Formula	Space group	System	Theory	Remark	Result	experiment
calcite-type scandium orthoborate	-	Cl substituting for O	r²SCAN with HSE06 band edges	further charges may be stable	(+1/0) thermodynamic transition level above the valence band edge 5.42 eV; (+1/0) thermodynamic transition level below the conduction band edge 0.88 eV	-
substitutional S on the Ge site at the NiGe(010)/Ge(001) interface	-	1.55×10¹⁴ atoms/cm²	DFT-r2SCAN	the reference site may not be converged; an idealized interface; this method failed its lab check	ΔE_seg (bulk Ge → interface) -1.86 eV; impurity segregation energy (interface minus bulk NiGe) -0.69 eV; relative solute energy in bulk NiGe (solute in bulk Ge taken as zero) -1.17 eV	-
Ba5In2Sb6	Pbam	-	r²SCAN+rVV10	-	shear modulus 21.8 GPa; Young's modulus (Y) 53.9 GPa; Poisson ratio 0.24; density 5.53 g cm⁻³; inverse volume compressibility 34.0 GPa; A^U 0.06	density = 5.59 g/cm³ (orthorhombic, calculated from lattice parameters)
Cs6MgSn8	Pa-3	(100) surface	DFT-r2SCAN	-	surface formation energy 0.2 J/m2	-